First-principles data

According to r2SCAN+D3(BJ)-ATM, tetragonal HfSn₂ (I4/mcm) has a volume of the conventional unit cell (Z = 4) of 306.0 Å³.
At the WC level, cubic HgRhNiIn (F-43m) shows a unit cell volume (Z = 4) of 253.7 Å³.
At the r2SCAN level, Hf2Zn2Al (Cmmm) shows a unit cell volume of 172.5 Å³ and a number of atoms in the cell of 10.
At the r2SCAN+SOC level, orthorhombic Cu₂GeTe₃ (Imm2) shows a unit cell volume (12 atoms) of 322.4 Å³.
According to PBEsol, orthorhombic Pt₂Co₅NiGe₄ (Fmm2) has a unit cell volume (Z = 4) of 611.2 Å³.
At the r2SCAN+D4 level, monoclinic LiBiO₂ (C2/c) shows a unit cell volume of 459.2 Å³, a number of formula units Z of 8 and a volume per atom of 14.35 Å³.
At the r2SCANh level, tetragonal Ba₁₂Sr₃CaTi₁₆O₄₈ (I4mm) shows a unit-cell volume of 2019 Å³ and a number of atoms in the cell of 160.
According to rev-vdW-DF2, rhombohedral WTe₂ (R3m) has a unit cell volume (hexagonal axes, Z = 3) of 232.5 Å³.
According to r2SCAN, PdZn3 (I4/mmm) has a conventional cell volume (Z = 2) of 111.0 Å³.
At the MACE-MPA-0+D3(BJ) (machine-learned potential) level, AlBN2 (P-6m2) shows a cell volume V (4 atoms) of 45.13 Å³.
At the rigid-ion Morse (force field) level, BaZnO2 (Cmcm) shows a volume of the unit cell (16 atoms) of 247.8 Å³.
At the PBEsol level, cubic Mg₃Sn (Pm-3m) shows a volume of the conventional unit cell (4 atoms) of 87.95 Å³.
At the r2SCANh level, La3Ga (Pm-3m) shows a unit-cell volume (4 atoms) of 121.4 Å³.
According to PBE, orthorhombic Pt₃Cd₃Ga₂ (Pmm2) has a unit cell volume (8 atoms) of 148.3 Å³ and a volume per atom of 18.53 Å³.
At the HSE06 level, FeCoGe4 (Cmmm) (remark: doubtful) shows a volume of the conventional unit cell (Z = 2) of 201.7 Å³.
At the PBE level, orthorhombic Th₃Ni₄ (Immm) shows a conventional cell volume of 285.2 Å³, a number of formula units Z of 2 and a volume per atom of 20.37 Å³.
According to r2SCAN-L, cubic CsPbCl₃ (Pm-3m) has a cell volume V (Z = 1) of 181.8 Å³.
According to SevenNet-l3i5 (machine-learned potential), orthorhombic Cs₂P₂SO₅ (Imm2) has a unit cell volume (20 atoms) of 504.1 Å³.
At the PET-OMat-S (machine-learned potential) level, rock-salt PbSe shows a cell volume V of 240.3 Å³ and a number of atoms in the cell of 8.
According to r2SCAN, orthorhombic RbV₂SbO₈ (Pnma) has a cell volume V (Z = 4) of 726.2 Å³.
According to HSE06, monoclinic Li₂BaGeSTeSe₂ (Cm) has a unit-cell volume of 425.9 Å³ and a number of formula units Z of 2.
According to r2SCAN, NaZnP (P4/nmm) has a unit cell volume of 111.0 Å³, a number of formula units Z of 2 and a volume per atom of 18.50 Å³.
According to PBEsol, tetragonal RbLiSe (P4/nmm) has a volume of the unit cell of 154.4 Å³, a number of atoms in the cell of 6 and a volume per atom of 25.73 Å³.
At the HISS level, cubic NbTa₂Mo (F-43m) shows a cell volume (16 atoms) of 274.6 Å³ and a volume per atom of 17.16 Å³.